We ran DFT-r2SCAN on Sr3Co4Ge4 in I-43m and found that its energy above the ground-state hull is 84 meV/atom, its E_coh per atom is 3.96 eV per atom, its density of states at the Fermi level is 0.27 per eV per atom, its unrenormalized Sommerfeld coefficient γ_0 is 7.0 mJ/(mol K²) and its density ρ is 6.22 g/cm3.
We ran DFT-r2SCAN on Pd6Au2Si in Amm2 and found that its energy above the ground-state hull is 42 meV/atom, its E_coh per atom is 4.29 eV per atom, its density of states at the Fermi level is 0.37 per eV per atom, its unrenormalized Sommerfeld coefficient γ_0 is 7.83 mJ/(mol K²), its density ρ is 12.67 g/cm3 and its DFT+SOC formation energy is -0.284 eV per atom.
When ZnMnS2 in P3m1 is calculated with DFT-r2SCAN, the S_vib(50 K) is 13.6 J/(mol K), the S_vib(100 K) is 39.6 J/(mol K), the S_vib(200 K) is 86.4 J/(mol K), the S_vib(298 K) is 120.8 J/(mol K), the S_vib(600 K) is 187.2 J/(mol K) and the S_vib(1000 K) is 237.2 J/(mol K).
When TiTaC2 in P4/mmm is calculated with DFT-r2SCAN, the specific heat capacity at 300 K is 0.289 kJ/(kg K) and the electronic heat capacity is 0.8 J/(mol K).